Calculated properties

Task: estimate the r2SCAN meta-GGA result for barium sulfate in I4<sub>1</sub>/amd.
Answer: formation energy relative to the convex hull 38 meV atom⁻¹, cohesive energy 5.14 eV/atom and ρ<sub>calc</sub> 4.48 g/cm³
In the lab, BaSO4 (Pnma) shows a cohesive energy of 2929 kJ/mol (298 K, enthalpy of atomisation at 298.15 K) and a density of 4.48 g/cm³ (298 K).

Q: What does r2SCAN+U give for Fe<sub>2</sub>SrO<sub>4</sub> in P2<sub>1</sub>/c?
A: The formation energy relative to the convex hull is 2 meV atom⁻¹ and the ρ<sub>calc</sub> is 4.33 g/cm³.

Q: What does r2SCAN meta-GGA give for Pd<sub>3</sub>KCs<sub>2</sub>F<sub>12</sub> in C2?
A: The formation energy relative to the convex hull is 23 meV atom⁻¹, the cohesive energy is 3.48 eV/atom and the ρ<sub>calc</sub> is 4.52 g/cm³.

Q: What does r2SCAN+rVV10 give for boron monosulfide in R3m?
A: The formation energy relative to the convex hull is 10 meV atom⁻¹, the cohesive energy is 5.17 eV/atom and the ρ<sub>calc</sub> is 2.59 g/cm³.

Q: What does r2SCAN meta-GGA give for Pr3IrO7 in Cmcm (remark: 4f levels left out)?
A: The formation energy relative to the convex hull is 6 meV atom⁻¹, the ρ<sub>calc</sub> is 7.70 g/cm³, the μ<sub>net</sub> without 4f moments is 0.00 μB per formula unit and the formation energy with SOC is -2.762 eV/atom.

Q: What does r2SCAN meta-GGA give for AgCaAs in P6<sub>3</sub>/mmc?
A: The formation energy relative to the convex hull is 42 meV atom⁻¹, the cohesive energy is 3.47 eV/atom and the ρ<sub>calc</sub> is 5.52 g/cm³.

Q: What does r2SCAN meta-GGA give for RhCaF<sub>6</sub> in P312?
A: The formation energy relative to the convex hull is 0.0 meV atom⁻¹, the cohesive energy is 4.27 eV/atom and the ρ<sub>calc</sub> is 3.72 g/cm³.

Task: estimate the r2SCAN meta-GGA result for MgCa<sub>6</sub>Sr in R-3m.
Answer: formation energy relative to the convex hull 104 meV atom⁻¹, cohesive energy 1.92 eV/atom and ρ<sub>calc</sub> 1.73 g/cm³

Q: What does r2SCAN meta-GGA give for GaCo<sub>2</sub>Ta<sub>2</sub>Sb in I-42d?
A: The formation energy relative to the convex hull is 0.0 meV atom⁻¹, the cohesive energy is 5.47 eV/atom, the ρ<sub>calc</sub> is 11.41 g/cm³ and the formation energy with SOC is -0.338 eV/atom.

Q: What does r2SCAN meta-GGA give for InZn<sub>3</sub>AgS<sub>5</sub> in P1?
A: The formation energy relative to the convex hull is 15 meV atom⁻¹, the cohesive energy is 3.25 eV/atom and the ρ<sub>calc</sub> is 4.48 g/cm³.

Task: estimate the r2SCAN meta-GGA result for Al<sub>2</sub>CaTeO<sub>6</sub> in C2/c.
Answer: formation energy relative to the convex hull 95 meV atom⁻¹, cohesive energy 5.48 eV/atom, ρ<sub>calc</sub> 4.00 g/cm³ and formation energy with SOC -2.620 eV/atom

Q: What does r2SCAN+U give for Ba2TaMoO6 in Fm-3m?
A: The formation energy relative to the convex hull is 0.0 meV atom⁻¹, the ρ<sub>calc</sub> is 7.71 g/cm³ and the formation energy with SOC is -3.106 eV/atom.